First-principles data

formula & symmetry & case & functional & remark & result \\
\hline
Bi4As2S3 & P-3m1 & electrons & HSE06 + spin-orbit coupling & - & thermoelectric power at 600 K and a carrier density of 1e+18 cm⁻³ 55 uV/K; thermoelectric power at 600 K and a carrier density of 1e+20 cm⁻³ -93 uV/K \\
S3 Sb2 & C2/m, monoclinic & holes in the valence band & HSE06 + spin-orbit coupling & - & thermoelectric power at 600 K and a carrier density of 1e+18 cm⁻³ 628 uV/K; thermoelectric power at 600 K and a carrier density of 1e+19 cm⁻³ 431 uV/K; thermoelectric power at 600 K and a carrier density of 1e+20 cm⁻³ 240 uV/K; thermoelectric power at 600 K and a carrier density of 1e+21 cm⁻³ 94 uV/K \\
As1 Bi1 Se2 Te1 & R3m, rhombohedral & conduction-band electrons & HSE06 + spin-orbit coupling & - & thermoelectric power at 600 K and a carrier density of 1e+18 cm⁻³ -220 uV/K; thermoelectric power at 600 K and a carrier density of 1e+19 cm⁻³ -171 uV/K; thermoelectric power at 600 K and a carrier density of 1e+20 cm⁻³ -93 uV/K \\
Cd3 O4 Zn1 & P-43m, cubic & holes in the valence band & r2SCAN + spin-orbit coupling & The undoped crystal's own electrons and holes change the coefficient by 10 μV/K or more up to 10¹⁹ per cm³ at 300 K, up to 10²⁰ at 600 K and up to 10²⁰ at 900 K, and the second set's often at heavier doping and lower temperature too. Those values, of which some even have their sign reversed, hang on the gap, and on giving electrons and holes the same relaxation time. r2SCAN usually makes a gap too narrow. HSE06 gives these bands a gap of 1.21 eV & thermoelectric power at 600 K and a carrier density of 1e+18 cm⁻³ -120 uV/K; thermoelectric power at 600 K and a carrier density of 1e+19 cm⁻³ 0 uV/K; thermoelectric power at 600 K and a carrier density of 1e+20 cm⁻³ 353 uV/K; thermoelectric power at 600 K and a carrier density of 1e+21 cm⁻³ 195 uV/K \\
Ba1 Sn1 Sr1 & Pnma, orthorhombic & conduction-band electrons & r2SCAN + spin-orbit coupling & The undoped crystal's own electrons and holes change the coefficient by 10 μV/K or more up to 10¹⁹ per cm³ at 600 K and up to 10²⁰ at 900 K, and the second set's often at heavier doping and lower temperature too. Those values hang on the gap, and on giving electrons and holes the same relaxation time. r2SCAN usually makes a gap too narrow. HSE06 gives these bands a gap of 0.33 eV & thermoelectric power at 600 K and a carrier density of 1e+18 cm⁻³ -148 uV/K; thermoelectric power at 600 K and a carrier density of 1e+19 cm⁻³ -307 uV/K; thermoelectric power at 600 K and a carrier density of 1e+20 cm⁻³ -172 uV/K; thermoelectric power at 600 K and a carrier density of 1e+21 cm⁻³ -72 uV/K \\
Pb9TiO11 & P4 & electrons & HSE06 + spin-orbit coupling & - & thermoelectric power at 600 K and a carrier density of 1e+18 cm⁻³ -528 uV/K; thermoelectric power at 600 K and a carrier density of 1e+19 cm⁻³ -334 uV/K; thermoelectric power at 600 K and a carrier density of 1e+20 cm⁻³ -162 uV/K; thermoelectric power at 600 K and a carrier density of 1e+21 cm⁻³ -52 uV/K \\
F1 S1 Tb1 & P4/nmm, tetragonal & conduction-band electrons & r2SCAN + spin-orbit coupling & - & thermoelectric power at 600 K and a carrier density of 1e+18 cm⁻³ -476 uV/K; thermoelectric power at 600 K and a carrier density of 1e+19 cm⁻³ -281 uV/K; thermoelectric power at 600 K and a carrier density of 1e+20 cm⁻³ -111 uV/K \\
Ta2FePtSn2 & I-42d & holes & r2SCAN + spin-orbit coupling & The undoped crystal's own electrons and holes change the coefficient by 10 μV/K or more up to 10¹⁹ per cm³ at 900 K, and the second set's often at heavier doping and lower temperature too. Those values hang on the gap, and on giving electrons and holes the same relaxation time. HSE06 gives these bands a gap of 1.33 eV & thermoelectric power at 600 K and a carrier density of 1e+18 cm⁻³ 757 uV/K; thermoelectric power at 600 K and a carrier density of 1e+19 cm⁻³ 562 uV/K; thermoelectric power at 600 K and a carrier density of 1e+20 cm⁻³ 364 uV/K; thermoelectric power at 600 K and a carrier density of 1e+21 cm⁻³ 178 uV/K \\
Hg2 Se3 Zn1 & Cc, monoclinic & conduction-band electrons & r2SCAN + spin-orbit coupling & The undoped crystal's own electrons and holes change the coefficient by 10 μV/K or more up to 10¹⁸ per cm³ at 600 K and up to 10¹⁹ at 900 K, and the second set's often at heavier doping and lower temperature too. Those values hang on the gap, and on giving electrons and holes the same relaxation time. r2SCAN usually makes a gap too narrow. HSE06 gives these bands a gap of 0.47 eV & thermoelectric power at 600 K and a carrier density of 1e+18 cm⁻³ -84 uV/K; thermoelectric power at 600 K and a carrier density of 1e+19 cm⁻³ -77 uV/K \\
Ag2 O3 & Fdd2, orthorhombic & holes in the valence band & r2SCAN + spin-orbit coupling & The undoped crystal's own electrons and holes change the coefficient by 10 μV/K or more up to 10¹⁹ per cm³ at 600 K and up to 10²⁰ at 900 K, and the second set's often at heavier doping and lower temperature too. Those values, of which some even have their sign reversed, hang on the gap, and on giving electrons and holes the same relaxation time. r2SCAN usually makes a gap too narrow. HSE06 gives these bands a gap of 1.71 eV & thermoelectric power at 600 K and a carrier density of 1e+18 cm⁻³ -166 uV/K; thermoelectric power at 600 K and a carrier density of 1e+19 cm⁻³ 582 uV/K; thermoelectric power at 600 K and a carrier density of 1e+20 cm⁻³ 431 uV/K; thermoelectric power at 600 K and a carrier density of 1e+21 cm⁻³ 238 uV/K \\
Sr2SnSbP & P21/m & holes & HSE06 + spin-orbit coupling & - & thermoelectric power at 600 K and a carrier density of 1e+18 cm⁻³ 659 uV/K; thermoelectric power at 600 K and a carrier density of 1e+19 cm⁻³ 463 uV/K; thermoelectric power at 600 K and a carrier density of 1e+20 cm⁻³ 264 uV/K; thermoelectric power at 600 K and a carrier density of 1e+21 cm⁻³ 63 uV/K \\
Ge1 N4 Sn1 Zn2 & Pmn2₁, orthorhombic & conduction-band electrons & r2SCAN + spin-orbit coupling & - & thermoelectric power at 600 K and a carrier density of 1e+18 cm⁻³ -334 uV/K; thermoelectric power at 600 K and a carrier density of 1e+19 cm⁻³ -155 uV/K; thermoelectric power at 600 K and a carrier density of 1e+20 cm⁻³ -50 uV/K \\
F14 Mg3 Sr4 & P-62m, hexagonal & holes in the valence band & r2SCAN + spin-orbit coupling & The holes are so heavy that they may hop rather than move in bands, which the calculation assumes & thermoelectric power at 600 K and a carrier density of 1e+18 cm⁻³ 859 uV/K; thermoelectric power at 600 K and a carrier density of 1e+19 cm⁻³ 661 uV/K; thermoelectric power at 600 K and a carrier density of 1e+20 cm⁻³ 463 uV/K; thermoelectric power at 600 K and a carrier density of 1e+21 cm⁻³ 268 uV/K \\
N-Nb₂O₅ & C2/m, monoclinic & conduction-band electrons & r2SCAN + spin-orbit coupling & - & thermoelectric power at 600 K and a carrier density of 1e+18 cm⁻³ -546 uV/K; thermoelectric power at 600 K and a carrier density of 1e+19 cm⁻³ -349 uV/K; thermoelectric power at 600 K and a carrier density of 1e+20 cm⁻³ -161 uV/K; thermoelectric power at 600 K and a carrier density of 1e+21 cm⁻³ -29 uV/K \\
cubic Na3PSe4 & I-43m & holes & HSE06 + spin-orbit coupling & - & thermoelectric power at 600 K and a carrier density of 1e+18 cm⁻³ 632 uV/K; thermoelectric power at 600 K and a carrier density of 1e+19 cm⁻³ 434 uV/K; thermoelectric power at 600 K and a carrier density of 1e+20 cm⁻³ 243 uV/K; thermoelectric power at 600 K and a carrier density of 1e+21 cm⁻³ 98 uV/K \\
half-Heusler FeZrTe & - & holes in the valence band & r2SCAN + spin-orbit coupling & The undoped crystal's own electrons and holes change the coefficient by 10 μV/K or more up to 10¹⁸ per cm³ at 900 K, and the second set's often at heavier doping and lower temperature too. Those values hang on the gap, and on giving electrons and holes the same relaxation time. r2SCAN usually makes a gap too narrow. HSE06 gives these bands a gap of 1.77 eV & thermoelectric power at 600 K and a carrier density of 1e+18 cm⁻³ 768 uV/K; thermoelectric power at 600 K and a carrier density of 1e+19 cm⁻³ 570 uV/K; thermoelectric power at 600 K and a carrier density of 1e+20 cm⁻³ 373 uV/K; thermoelectric power at 600 K and a carrier density of 1e+21 cm⁻³ 186 uV/K \\
Ge1 O5 Sc2 & C2/c, monoclinic & holes in the valence band & HSE06 + spin-orbit coupling & - & thermoelectric power at 600 K and a carrier density of 1e+18 cm⁻³ 705 uV/K; thermoelectric power at 600 K and a carrier density of 1e+19 cm⁻³ 507 uV/K; thermoelectric power at 600 K and a carrier density of 1e+20 cm⁻³ 308 uV/K \\
F7 H1 K2 Ti1 & P2₁/m, monoclinic & conduction-band electrons & r2SCAN + spin-orbit coupling & The electrons are so heavy that they may hop rather than move in bands, which the calculation assumes & thermoelectric power at 600 K and a carrier density of 1e+18 cm⁻³ -925 uV/K; thermoelectric power at 600 K and a carrier density of 1e+19 cm⁻³ -727 uV/K; thermoelectric power at 600 K and a carrier density of 1e+20 cm⁻³ -528 uV/K; thermoelectric power at 600 K and a carrier density of 1e+21 cm⁻³ -329 uV/K \\
Ag2Te2O7 & Imma & holes & HSE06 + spin-orbit coupling & The holes are so heavy that they may hop rather than move in bands, which the calculation assumes & thermoelectric power at 600 K and a carrier density of 1e+18 cm⁻³ -192 uV/K; thermoelectric power at 600 K and a carrier density of 1e+19 cm⁻³ 565 uV/K; thermoelectric power at 600 K and a carrier density of 1e+20 cm⁻³ 406 uV/K; thermoelectric power at 600 K and a carrier density of 1e+21 cm⁻³ 209 uV/K \\
Ruddlesden–Popper Ba₃Hf₂S₇ & I4/mmm, tetragonal & holes in the valence band & HSE06 + spin-orbit coupling & - & thermoelectric power at 600 K and a carrier density of 1e+18 cm⁻³ 698 uV/K; thermoelectric power at 600 K and a carrier density of 1e+19 cm⁻³ 501 uV/K; thermoelectric power at 600 K and a carrier density of 1e+20 cm⁻³ 310 uV/K; thermoelectric power at 600 K and a carrier density of 1e+21 cm⁻³ 160 uV/K \\
Mg3CrN4 & Pmn21 & electrons & r2SCAN + spin-orbit coupling & - & thermoelectric power at 600 K and a carrier density of 1e+18 cm⁻³ -799 uV/K; thermoelectric power at 600 K and a carrier density of 1e+19 cm⁻³ -601 uV/K; thermoelectric power at 600 K and a carrier density of 1e+20 cm⁻³ -403 uV/K; thermoelectric power at 600 K and a carrier density of 1e+21 cm⁻³ -206 uV/K \\
S1 Se2 & C2, monoclinic & conduction-band electrons & HSE06 + spin-orbit coupling & - & thermoelectric power at 600 K and a carrier density of 1e+18 cm⁻³ -616 uV/K; thermoelectric power at 600 K and a carrier density of 1e+19 cm⁻³ -419 uV/K; thermoelectric power at 600 K and a carrier density of 1e+20 cm⁻³ -235 uV/K; thermoelectric power at 600 K and a carrier density of 1e+21 cm⁻³ -114 uV/K \\
O2 Ti1 & Pnma, orthorhombic & conduction-band electrons & r2SCAN + spin-orbit coupling & - & thermoelectric power at 600 K and a carrier density of 1e+18 cm⁻³ -756 uV/K; thermoelectric power at 600 K and a carrier density of 1e+19 cm⁻³ -557 uV/K; thermoelectric power at 600 K and a carrier density of 1e+20 cm⁻³ -360 uV/K; thermoelectric power at 600 K and a carrier density of 1e+21 cm⁻³ -170 uV/K \\
Sr2Zn(OH)6 & P21/c & electrons & HSE06 + spin-orbit coupling & - & thermoelectric power at 600 K and a carrier density of 1e+18 cm⁻³ -468 uV/K; thermoelectric power at 600 K and a carrier density of 1e+19 cm⁻³ -273 uV/K; thermoelectric power at 600 K and a carrier density of 1e+20 cm⁻³ -106 uV/K \\